DFT results

[r²SCANh] brownmillerite-type Sr2In2O5: net magnetization = 0.00 Bohr magnetons per atom
[r2SCAN meta-GGA] calcium nickel platinum germanide (Ca2NiPt4Ge3) (space group P-4m2): ħω_p = 3.55 eV, √⟨v_F²⟩ = 3.71 ×10⁵ m/s, ρλ = 15.7 ×10⁻¹⁶ Ω m², smallest principal plasma frequency = 2.70 eV, largest principal plasma frequency = 3.91 eV, resistivity–mean free path product along the best axis = 13.0 ×10⁻¹⁶ Ω m²
[r2SCAN meta-GGA] MgGa2SiAs4 (space group I-42m): crystallographic density D_x = 4.42 g/cm^3, E_compound − E_competing phases = 14 meV per atom, energy of cohesion = 3.37 eV per atom
[r2SCAN meta-GGA] BeB2C2 (space group Pmmn): vibrational free energy at 50 K = 136 meV per atom, vibrational free energy at 100 K = 136 meV per atom, vibrational free energy at 200 K = 135 meV per atom, vibrational free energy at 298 K = 130 meV per atom, vibrational free energy at 600 K = 93 meV per atom, vibrational free energy at 1000 K = -1 meV per atom